PBEsol predicts that a Zn dopant on an As site in Zr$_5$Pb$_3$As (P6$_3$/mcm) (1/4 substitution) has a substitutional energy of 1.4 eV.

r2SCAN gives Ni$_{11}$As$_8$ (P4$_1$2$_1$2) an average Bader volume of Ni of 11.1 Å3 and an average Bader volume of As of 16.5 Å3.

r2SCAN+rVV10 gives Fm-3m TbAs(100) on Ia-3 Dy2O3(110) a shortest interatomic distance across the interface of 2.16 angstrom and an interface dipole of 1.92 eV.

r2SCAN+D3(BJ) predicts that Cu$_7$AgS$_4$ (Cm) has a ΔH$_f$ of -0.1 eV/atom.

r2SCAN+rVV10 with HSE06 band edges gives TiNiSn(110) with a GaAs(110) overlayer a VBO (GaAs relative to TiNiSn) of -0.373 eV and a CBO (GaAs relative to TiNiSn) of 0.337 eV.

r2SCAN+rVV10 gives CuGaGeTe4 (I-4) (at 300 K) a lattice thermal conductivity of 5.0 W/m-K, a lattice thermal conductivity without isotope scattering of 5.1 W/m-K, a phonon thermal conductivity for a grain size of 100 nm of 2.9 W/m-K, a lattice thermal diffusivity (D$_{lat}$) of 3.6 mm²/s, an isochoric heat capacity per unit volume of 1.38 MJ/(m³ K) and a heat-capacity-weighted relative anharmonic linewidth (% of phonon frequency) of 1.2.

r2SCAN gives NaLa$_2$IrO$_6$ (P2$_1$/c) (evaluated at temperature T = 300 K) an a-axis lattice thermal conductivity of a single 100 nm grain of 2.1 W/m-K, a κ$_L$ along b in a single 100 nm grain of 2.2 W/m-K and a lattice thermal conductivity along the c axis within a single 100 nm grain of 2.2 W/m-K.

HSE06 predicts that NbCu$_2$ (P6/mmm) (remark: without LO-TO splitting) has an ω$_{max}$(Γ) of 240 1/cm.

r2SCAN gives Mg$_3$ZrPt$_4$ (P4/mmm) a ρ$_{calc}$ of 12.2 g/cc.

PET-OMat-S (machine-learned potential) gives Ag$_4$SnIn (P4/mmm) a mean atomic volume of 20 A^3/atom.

r2SCAN gives Y$_5$Ir$_4$Zn (P4/mmm) a nearest-neighbour bond length d(Y–Ir) of 2.93 angstrom and a nearest-neighbour bond length d(Y–Zn) of 3.07 angstrom.

r2SCAN+U predicts that NaAc2WO6 (R-3) has an average Bader charge of Na of 0.86 e, an average Bader charge of Ac of 2.28 e, an average Bader charge of W of 2.82 e and an average Bader charge of O of -1.37 e.

r2SCAN predicts that magnesium tetraphosphide (P2$_1$/c) (evaluated at temperature T = 300 K) has an a-axis lattice thermal conductivity of a single 100 nm grain of 4.0 W/m-K, a κ$_L$ along b in a single 100 nm grain of 5.4 W/m-K and a lattice thermal conductivity along the c axis within a single 100 nm grain of 5.1 W/m-K.

r2SCAN gives largely disordered Sr$_3$Ta/a-HfO$_2$ (remark: a learned potential made the glass; this method failed its lab check) a metal gate effective work function of 3.364 eV.

r2SCAN+U gives MnHPO3 (P21/c) a calculated lowest direct bandgap of 4.71 eV.

r2SCAN+rVV10 predicts that MgAs$_2$Te$_4$ (R$\bar{3}$m) has a layer exfoliation energy of 20.3 meV/Å², an E$_{exfol}$/atom of 42 meV per atom and a monolayer ionization potential of 5.08 eV.

r2SCAN+rVV10 predicts that Tl$_4$N$_2$Br$_5$ (C2/m) has an average Bader volume of Tl of 29.3 Å3, an average Bader volume of N of 14.7 Å3 and an average Bader volume of Br of 35.0 Å3.

r2SCAN predicts that Sc$_2$TiPtN (P4/mmm) has a ΔH$_f$ of -1.4 eV/atom.

r2SCAN+rVV10 gives C$_5$H$_{12}$CuN$_2$O$_4$ (P$\bar{1}$) a K$_0$ of 17 GPa.

HSE06 gives LiIrSi$_2$O$_6$ (R3) a ΔH$_f$ of -1.9 eV/atom.

HSE06 predicts that Al3BN2P2 (P3m1) has a K$_0$ of 148 GPa.

r2SCAN shifted to the HSE06 gap predicts that LaAl$_3$AmO$_7$ (P2$_1$) has a refractive index n (λ → ∞) of 1.94, a high-frequency dielectric constant ε$_∞$ of 3.77, a n(589 nm) of 2.11, an optical anisotropy Δn in the long-wavelength limit of 0.057, a birefringence at a wavelength of 589 nm of 0.171 and a direct absorption onset at α = 1 μm⁻¹ of 1.38 eV.

r2SCAN+SOC predicts that a neutral Pd antisite on the Pt site (site 3 of 5) in Pt$_{12}$Pd$_3$Ga (P4/mmm) (32-atom supercell) has a D(E) averaged from about 0.4 eV below to about 0.4 eV above E$_F$ of 1.141 states/eV per atom.

r2SCAN predicts that the 99Ru Mössbauer spectrum of Ta2MnRu (P4/mmm) has a δ(Ru) relative to metallic Ru of 0.11 mm/s, a Ru quadrupole coupling constant of 0.29 mm/s, a zz component of the Ru electric-field-gradient tensor in its principal axis system of 3.78 ×10²¹ V/m² and a η$_Q$(Ru) of 0.00.